Calculated properties

[r²SCAN+rVV10] orthorhombic RbNaSnF6 in No. 60: formation enthalpy = -3.00 eV/atom